Calculated properties

When HfNBr on PtSeS is calculated with r2SCAN+rVV10, the interlayer binding energy is 14.0 meV/Å², the vertical distance between the layers is 3.44 Å and the interface dipole (ID) is -0.125 eV. When monolayer ZrSeS stacked on monolayer PtS2 is calculated with r2SCAN+rVV10, the interlayer binding energy is 14.2 meV/Å², the vertical distance between the layers is 3.31 Å and the interface dipole (ID) is 0.0141 eV. When monolayer Bi2Te2S stacked on monolayer PtO2 is calculated with r2SCAN+rVV10, the interlayer binding energy is 16.30 meV/Å² and the vertical distance between the layers is 3.021 Å. We ran r2SCAN+rVV10 on monolayer PtTeS stacked on monolayer PbI2 and found that its interlayer binding energy is 11.2 meV/Å², its vertical distance between the layers is 3.50 Å and its interface dipole (ID) is 0.198 eV. When monolayer BiBrTe stacked on monolayer antimonene is calculated with r2SCAN+rVV10, the interlayer binding energy is 11.6 meV/Å², the vertical distance between the layers is 3.73 Å and the interface dipole (ID) is -0.00436 eV. When CH on GeSe is calculated with r2SCAN+rVV10, the interlayer binding energy is 16.0 meV/Å², the vertical distance between the layers is 2.70 Å and the interface dipole (ID) is -0.190 eV. When BiITe on WS2 is calculated with r2SCAN+rVV10, the interlayer binding energy is 14.05 meV/Å² and the vertical distance between the layers is 3.562 Å. When MoSi2N4 on PtSe2 is calculated with r2SCAN+rVV10, the interlayer binding energy is 16.68 meV/Å², the vertical distance between the layers is 3.438 Å and the interface dipole (ID) is -0.154 eV. We ran r2SCAN+rVV10 on monolayer ZrSeS stacked on monolayer Mo0.75W0.25Se2 and found that its interlayer binding energy is 15.57 meV/Å², its vertical distance between the layers is 3.398 Å and its interface dipole (ID) is 0.085 eV. We ran r2SCAN+rVV10 on monolayer MoSi2N4 stacked on monolayer BiTeI and found that its interlayer binding energy is 14.17 meV/Å², its vertical distance between the layers is 3.508 Å and its interface dipole (ID) is -0.079 eV. We ran r2SCAN+rVV10 on monolayer MoTeSe stacked on monolayer PtSe2 and found that its interlayer binding energy is 16.2 meV/Å², its vertical distance between the layers is 3.44 Å and its interface dipole (ID) is -0.0249 eV. When monolayer PtSe2 stacked on monolayer BiTeI is calculated with r2SCAN+rVV10, the interlayer binding energy is 12.32 meV/Å², the vertical distance between the layers is 3.57 Å and the interface dipole (ID) is 0.068 eV. When Mo0.5W0.5Se2 on MoS2 is calculated with r2SCAN+rVV10, the interlayer binding energy is 17.57 meV/Å², the vertical distance between the layers is 3.487 Å and the interface dipole (ID) is -0.034 eV. When monolayer PbI2 stacked on monolayer BiBrTe is calculated with r2SCAN+rVV10, the interlayer binding energy is 9.43 meV/Å², the vertical distance between the layers is 3.755 Å and the interface dipole (ID) is -0.038 eV. When Ca(OH)2 on ZrS2 is calculated with r2SCAN+rVV10, the interlayer binding energy is 12.4 meV/Å², the vertical distance between the layers is 2.26 Å and the interface dipole (ID) is -0.293 eV. When monolayer MoSSe stacked on monolayer Mo0.25W0.75Te2 is calculated with r2SCAN+rVV10, the interlayer binding energy is 17.51 meV/Å², the vertical distance between the layers is 3.728 Å and the interface dipole (ID) is 0.057 eV.